Simulation summary

r2SCAN meta-GGA run on HfRbCsF6 (P-31c, #163) finished: ⟨V_Bader⟩(Cs) = 38.2 Å³, ⟨V_Bader⟩(Rb) = 27.0 Å³, ⟨V_Bader⟩(Hf) = 9.8 Å³, ⟨V_Bader⟩(F) = 18.6 Å³
r2SCAN+SOC run on TiP2O6F2 (P-3m1, #164), n-type carriers finished: maximum S²σ/τ at 300 K = 8.5 ×10¹⁰ W/(m K² s), maximum S²σ/τ at 600 K = 28 ×10¹⁰ W/(m K² s), maximum S²σ/τ at 900 K = 45 ×10¹⁰ W/(m K² s)
r2SCAN+rVV10 run on NaRb2P (P63/mmc, #194), temperature: 300 K finished: κ_lat = 1.0 W/mK, phonon thermal conductivity of the isotopically pure crystal = 1.0 W/mK, phonon thermal conductivity for a grain size of 100 nm = 0.87 W/mK, lattice heat diffusivity = 0.84 mm²/s, ρc_v = 1.22 MJ/(m³ K), anharmonic phonon linewidth as a percentage of phonon frequency (weighted by heat capacity) = 5.0
DFT (PBEsol) run on TiGeO4 (Cmmm, #65) finished: energy relative to the I-4m2 phase = -33.97 meV atom⁻¹
r2SCAN meta-GGA run on PdRbIO6 (P312, #149) finished: average volume per atom = 16.4 Å³ per atom
r2SCAN+rVV10 run on Al2InRbBr8 (R-3, #148) finished: Br 4p orbital occupancy per atom = 5.4, bromine 4p band centre (filled states only, valence band top at zero) = -2.05 eV
r2SCAN meta-GGA run on Zn2PtSc (Pmmn, #59), (010) facet, outermost layer a half layer of ScPt, subsurface Zn finished: WF = 3.68 eV
r2SCAN+rVV10 run on BaTe2 (Pnma) finished: electron m* (∥ b) = 0.28 m₀, electron effective mass along a = 0.65 m₀, electron effective mass along the c axis = 4.0 m₀